1. Ti2CuBi3 [P-4m2, No. 115]: r2SCAN average QTAIM atomic volume of Ti 12.4 Å^3, average QTAIM atomic volume of Cu 16.6 Å^3, average QTAIM atomic volume of Bi 29.5 Å^3
2. Ag2Br2F [Pnma, No. 62]: r2SCAN free-carrier plasma energy without interband screening 1.80 eV, minimum unscreened plasma energy over polarizations 0.92 eV, lowest plasmon energy 2.42 eV, transparency window width above the plasmon energy 1.79 eV, plasmonic figure of merit −ε′/ε″ at 633 nm 0.13, solar absorptance at zero transmittance 62 %
3. Mg3CuGa3Ge2 [P-62m, No. 189]: r2SCAN width of the energy range where the principal components of Re ε differ in sign 0.00 eV, avg. Im ε_inter for λ from 800 to 2500 nm 31
4. SrYAgTe3 [P2_1/m, No. 11]: r2SCAN+rVV10 highest lattice vibrational frequency 194 cm^-1, highest long-wavelength LO phonon frequency ωLO 193 cm^-1, first moment of the normalized phonon density of states 101 cm^-1, θD (from mean phonon frequency) 194 K, width of the largest phonon bandgap 0 cm^-1, zero-point energy 18.8 meV/atom